Calculated properties

Compound & Symmetry & Theory & Result \\
\hline
Ag3ThBr8 & R-3m & r²SCAN & average spin moment per Ag atom including induced moments 0.18 μB \\
Li$_3$Sn$_2$Cl$_7$ & Cmc2$_1$ & r²SCAN & E above hull 40 meV atom⁻¹; E$_{coh}$ 3.26 eV/atom; theoretical density 2.90 g/cc; ΔE$_f$ with SOC -1.562 eV/atom \\